DFT results

| crystal | symmetry | functional | calculated smallest direct band-gap energy Eg,dir [eV] |
|---|---|---|---|
| cubic CsPaO₃ | Pm3̄m | HSE | 4.93 |